Al1 B1 P2 (P4̄m2), lattice parameters set to AlBAs₂ values; PBEsol; lowest optical phonon at the zone centre (negative if imaginary) 124.2 cm⁻¹
F3 K1 Rb2 (I4/mmm); SevenNet-l3i5 (machine-learned potential); lowest optical phonon at the zone centre (negative if imaginary) -108.0 cm⁻¹
Au4 Hf1 Mn1 (P4/mmm); MACE-MPA-0 (machine-learned potential); lowest optical phonon at the zone centre (negative if imaginary) 59.95 cm⁻¹
Pt1 Ta5 (Cmmm); PBEsol; lowest optical phonon at the zone centre (negative if imaginary) 84.22 cm⁻¹
Cu1 P2 Pd1 Sr2 (P6̄m2); MACE-MPA-0 (machine-learned potential); lowest optical phonon at the zone centre (negative if imaginary) 75.03 cm⁻¹
Bi2 Eu1 Mn2 (P3̄m1); HSE06 (remark: not the ground state); lowest optical phonon at the zone centre (negative if imaginary) 49.20 cm⁻¹
NaAlS2 (R3m); PET-MAD-S 1.6 (machine-learned potential); lowest optical phonon at the zone centre (negative if imaginary) 133.4 cm⁻¹; mean lattice thermal conductivity at 300 K 6.263 W/(m K); lattice thermal conductivity across the c axis at 300 K 7.868 W/(m K); lattice thermal conductivity along the c axis at 300 K 3.054 W/(m K); mean lattice thermal conductivity at 300 K with a single isotope of each element 6.289 W/(m K)
Au1 Ca2 In4 Ni1 (Amm2); MACE-MPA-0 (machine-learned potential); lowest optical phonon at the zone centre (negative if imaginary) 57.69 cm⁻¹
Ca2MgN6C6O6 (R-3); MACE-MPA-0 (machine-learned potential); lowest optical phonon at the zone centre (negative if imaginary) 99.53 cm⁻¹
Co1 Mn8 (I4/mmm); r2SCAN (remark: not the ground state; doubtful); lowest optical phonon at the zone centre (negative if imaginary) 122.7 cm⁻¹
Au3 Nb1 (Pmmn); SevenNet-0 (machine-learned potential); lowest optical phonon at the zone centre (negative if imaginary) 49.99 cm⁻¹
Ga1 Ni2 Ti3 (P4/mmm); r2SCAN; lowest optical phonon at the zone centre (negative if imaginary) 88.40 cm⁻¹
C15 LaIr₂; r2SCAN; lowest optical phonon at the zone centre (negative if imaginary) 58.22 cm⁻¹
ZrTe₂ (zirconium ditelluride) (R3̄m); r2SCAN+rVV10; lowest optical phonon at the zone centre (negative if imaginary) 101.7 cm⁻¹
As2 Ba1 Ca1 Li2 (P3̄m1); optB88-vdW; lowest optical phonon at the zone centre (negative if imaginary) 76.66 cm⁻¹
Mo3 S1 Se4 Te1 (Cm), -3.6% biaxial (100) strain at constant perpendicular cell length; rVV10; lowest optical phonon at the zone centre (negative if imaginary) 85.99 cm⁻¹